Simulation summary

triclinic Cd2FeGeO4 (#1) by r2SCAN+U → average QTAIM atomic volume of Cd 18.5 Å3, average QTAIM atomic volume of Fe 11.1 Å3, average QTAIM atomic volume of Ge 7.8 Å3, average QTAIM atomic volume of O 13.5 Å3
orthorhombic strontium indium nitride Sr5In2N4 (#64) by r2SCAN → average QTAIM atomic volume of Sr 20.9 Å3, average QTAIM atomic volume of In 27.7 Å3, average QTAIM atomic volume of N 20.2 Å3
triclinic TlSe2F9 (#2) by r2SCAN+rVV10 → average QTAIM atomic volume of Tl 27.8 Å3, average QTAIM atomic volume of Se 12.2 Å3, average QTAIM atomic volume of F 14.3 Å3
orthorhombic yttrium cobalt germanide Y3CoGe7 (#38) by r2SCAN → average QTAIM atomic volume of Y 15.4 Å3, average QTAIM atomic volume of Co 13.9 Å3, average QTAIM atomic volume of Ge 21.8 Å3
C2H2Cs2N10 (P212121) by r2SCAN+rVV10 → average QTAIM atomic volume of Cs 35.7 Å3, average QTAIM atomic volume of C 5.5 Å3, average QTAIM atomic volume of N 13.6 Å3, average QTAIM atomic volume of H 2.9 Å3
monoclinic Er5C2Br9 (#14) by r2SCAN+rVV10 → average QTAIM atomic volume of Er 15.1 Å3, average QTAIM atomic volume of C 14.6 Å3, average QTAIM atomic volume of Br 36.5 Å3
orthorhombic intermetallic FeNi5Al6 (#65) by r2SCAN → average QTAIM atomic volume of Fe 18.7 Å3, average QTAIM atomic volume of Ni 17.6 Å3, average QTAIM atomic volume of Al 5.8 Å3
hexagonal rubidium cadmium oxide Rb6CdO4 (#186) by r2SCAN → average QTAIM atomic volume of Rb 25.3 Å3, average QTAIM atomic volume of Cd 16.9 Å3, average QTAIM atomic volume of O 19.1 Å3
tetragonal intermetallic MgRh3 (#139) by r2SCAN → average QTAIM atomic volume of Mg 4.9 Å3, average QTAIM atomic volume of Rh 17.2 Å3
tetragonal lanthanum gold antimonide La2Au2Sb (#127) by r2SCAN+rVV10 → average QTAIM atomic volume of La 22.3 Å3, average QTAIM atomic volume of Au 27.1 Å3, average QTAIM atomic volume of Sb 33.5 Å3
monoclinic C4H10Co2Cs2O12P4 (#14) by r2SCAN+rVV10 → average QTAIM atomic volume of Cs 35.8 Å3, average QTAIM atomic volume of Co 11.6 Å3, average QTAIM atomic volume of H 4.8 Å3, average QTAIM atomic volume of C 10.4 Å3, average QTAIM atomic volume of P 3.4 Å3, average QTAIM atomic volume of O 17.2 Å3
VCr2Ru (F-43m) by r2SCAN → average QTAIM atomic volume of V 10.2 Å3, average QTAIM atomic volume of Cr 11.8 Å3, average QTAIM atomic volume of Ru 19.3 Å3